{"compound": "Ta-Nb-W compound Ta4NbW", "space_group": "Amm2", "method": "r²SCAN", "unit cell volume (12 atoms) [Å³]": 211.4, "volume per atom [Å³]": 17.61}
{"compound": "Mg3GaP", "space_group": "Pm-3m", "method": "GGA-PBEsol", "unit cell volume (5 atoms) [Å³]": 113.4}
{"compound": "In5P2As3", "space_group": "R3m", "method": "GGA-PBE", "unit cell volume (hexagonal axes) [Å³]": 848.5, "number of formula units Z": 3}
{"compound": "Hf2CN", "space_group": "P4/mmm", "method": "GGA-PBE", "unit cell volume (Z = 1) [Å³]": 48.78}